First-principles data

According to PET-MAD-S 1.6 (machine-learned potential), HfTiN2 (space group R3m) has a lowest zone-center optical phonon frequency (negative if imaginary) of 136.6 cm-1.

At the DFT-PBEsol level, Re3Os (space group Pm-3n) shows a lowest zone-center optical phonon frequency (negative if imaginary) of 61.50 cm-1.

According to DFT-PBE, GaYN₂ (space group P4̄m2) has a lowest zone-center optical phonon frequency (negative if imaginary) of 160.7 cm-1.

At the PET-OMat-S (machine-learned potential) level, AlMoCo6 (space group P4/mmm) shows a lowest zone-center optical phonon frequency (negative if imaginary) of 159.1 cm-1.